Calculated properties

Th5Fe19P12 [C2/m] / DFT (r2SCAN) / total DOS at the Fermi energy calculated with SOC: 0.41 per eV per atom
Hf2S [P63/mmc] / DFT (r2SCAN) / total DOS at the Fermi energy calculated with SOC: 0.41 per eV per atom / spin-orbit-corrected cohesive energy E_coh: 6.16 eV/atom
VAgAu4 [Pmmm, No. 47] / DFT (r2SCAN) / total DOS at the Fermi energy calculated with SOC: 0.44 per eV per atom
Rh2IrZn [P4/mmm, No. 123] / DFT (r2SCAN) / total DOS at the Fermi energy calculated with SOC: 0.94 per eV per atom / spin-orbit-corrected cohesive energy E_coh: 4.79 eV/atom
SrIr2Zn3 [P6/mmm, No. 191] / DFT (r2SCAN) / total DOS at the Fermi energy calculated with SOC: 0.44 per eV per atom
TaNiRuIr [Pmmm, No. 47] / DFT (r2SCAN) / total DOS at the Fermi energy calculated with SOC: 0.54 per eV per atom / spin-orbit-corrected cohesive energy E_coh: 6.61 eV/atom
Y2Cu4SnGe3 [P-4m2] / DFT (r2SCAN) / total DOS at the Fermi energy calculated with SOC: 0.33 per eV per atom
CuInSn2Se5 [Cmc2_1, No. 36] / r²SCAN+rVV10 / total DOS at the Fermi energy calculated with SOC: 0.38 per eV per atom